Simulation summary

CsAlTe2 [I4/mcm], (100) surface, 13.5 Å film by DFT-HSE06 -> surface electron affinity 2.7 eV
Sr2CrMoO6 [C2/m], (20-1) surface, ending in half a plane of Cr over 2 O, from the bulk band edges by r2SCAN+U -> surface electron affinity 2.4 eV
Ba4Sb2SiSe11 (010) [Cmc21, No. 36], Si termination above 2 Se and Se, from the bulk band edges by DFT-HSE06 -> surface electron affinity 3.8 eV
GaCoDy3Se7 (10-10) [P63, No. 173], a half-occupied layer of Co termination above Se, Se, Se, Dy, Dy, Se, GaSe, Dy, Se, Se, Se, Se, Dy, GaSe, Se, Dy, Dy, Se, Se, Se and 2 Co, from the bulk band edges by DFT-HSE06 (remark: 4f levels left out) -> surface electron affinity 3.7 eV
rock-salt magnesium monosulfide (210) [Fm-3m, No. 225], MgS termination above MgS, from the bulk band edges by DFT-r2SCAN -> surface electron affinity 2.3 eV
half-Heusler PtErSb (110), PtErSb termination above PtErSb, from the bulk band edges by DFT-r2SCAN (remark: 4f levels left out) -> surface electron affinity 3.4 eV
rhombohedral iron(III) sulphate (10-14), O termination above Fe2O3, from the bulk band edges by DFT-HSE06 -> surface electron affinity 5.3 eV
barium ethanedioate (100) [P-1, No. 2], Ba termination above 2 O, from the bulk band edges by DFT-HSE06 -> surface electron affinity 1.6 eV
lanthanum zinc titanate (010) [P21/c, No. 14], O termination above O and La, from the bulk band edges by DFT-r2SCAN -> surface electron affinity 2.7 eV